According to GGA-PBEsol, AlGaInBN4 (#82) has a frequency of the lowest Γ-point optical mode (negative values denote imaginary frequencies) of 188.9 cm⁻¹, a mean clamped-ion dielectric constant of 6.153, a n_avg (long-wavelength limit, mean over directions) of 2.481 and a birefringence Δn (n_e − n_o) of 0.038.

According to HSE06 hybrid DFT, CaScAu2Ga2 (P-3m1) (at 2 GPa) has a N(E) within ~0.2 eV of E_F of 0.329 states/eV per atom.

According to r2SCAN shifted to the HSE06 gap, Nb3In2Cl9 (#12) has a theoretical blueshift of the absorption onset from the bandgap of 0.07 eV, a direct absorption edge (α = 10 μm⁻¹) of 1.55 eV, a direct absorption coefficient at 589 nm of 0.00 per μm and an ideal solar cell efficiency for a 0.5 μm thick absorber with direct absorption only of 18.8 %.

At the GGA-PBEsol level, the (100) surface of HoAsO4 (I41/amd) (10.6 Å film) shows a largest on-site spin moment of 3.886 μ_B.

According to GGA-PBEsol, AlGaScN3 (#44) has a total (electronic + ionic) dielectric constant of 52.9.

At the r2SCAN meta-GGA level, Ir6Zn5Sn (Immm) shows an electric field gradient V_zz at Sn of 0.51 ×10²¹ V/m² and a quadrupole asymmetry parameter for tin of 0.44.

According to B3LYP, CdI2-type CoBr2 (remark: it relaxed far from the starting structure; from a calculation that gave no moduli) has a single-crystal elastic constant C11 of 41.0 GPa, a single-crystal elastic constant C12 of 14.4 GPa, a single-crystal elastic constant C13 of 0.1 GPa, a single-crystal elastic constant C33 of 0.4 GPa, a single-crystal elastic constant C44 of 0.2 GPa and a single-crystal elastic constant C66 of 13.3 GPa.

At the r2SCAN meta-GGA level, CsK2HoP2O8 (#164) shows a modulus of elasticity in shear of 34.9 GPa, a Young's modulus of 88.2 GPa, a ν of 0.26, a mass density of 4.27 g/cc, a bulk modulus −V(∂P/∂V) of 56.3 GPa and a universal elastic anisotropy index of 1.6.

According to GGA-PBEsol, Ba2Sc2O2Te3 (C2/m) has an E_form of -2.22 eV atom⁻¹.

At the r2SCAN+rVV10 level, a (1-11)-oriented CaH4As2O8 surface (#2) shows a surface energy of 0.54 J m-2.

At the r2SCAN meta-GGA level, Zn2LiRbO3 (#136) shows a frequency of the highest polar LO mode of 635 cm⁻¹.

According to r2SCAN+U, NiMnTi2O6 (R3) (at 300 K) has an intragranular κ_lat along the a axis (grain size 100 nm) of 5.6 W m⁻¹ K⁻¹, an intragranular κ_lat along the b axis (grain size 100 nm) of 5.6 W m⁻¹ K⁻¹ and a lattice thermal conductivity along the c axis within a single 100 nm grain of 5.0 W m⁻¹ K⁻¹.

At the r2SCAN meta-GGA level, In2BP3O12 (#176) shows an electron Fröhlich coupling constant of 2.33, an electron-polaron binding energy E_b of 164 meV, a polaron mass for electrons of 0.90 m_e, an α_h of 7.53 and a mean LO phonon frequency ω_LO of 68 meV.

According to GGA-PBEsol, Cu3ZnO4 (#223) has an E_form of -0.73 eV atom⁻¹.

At the r2SCAN with HSE06 band edges level, interstitial H in CuCaN (#131) shows a transition level ε(+/-) measured from the VBM of 1.02 eV and a transition level ε(+/-) measured down from the CBM of 0.36 eV.

According to LDA (VWN), Ni2BC (#38) (superlattice period 1 + 1) has a N(E) within ~0.4 eV of E_F of 0.496 states/eV per atom.